DFT results

## tetragonal AuAgBaSb<sub>2</sub> (I-4m2)
r2SCAN+rVV10 results
interband contribution to ε<sub>2</sub> at 0.5 eV: 17
interband contribution to ε<sub>2</sub> at 0.75 eV: 16
interband contribution to ε<sub>2</sub> at 1 eV: 17
interband contribution to ε<sub>2</sub> at 1.25 eV: 25
interband contribution to ε<sub>2</sub> at 1.5 eV: 22
interband contribution to ε<sub>2</sub> at 2 eV: 16

## monoclinic TaCu<sub>2</sub>AgTeSe<sub>3</sub> (Cm)
DFT (r2SCAN) results
magnetic moment per atom: 0.00 μB/atom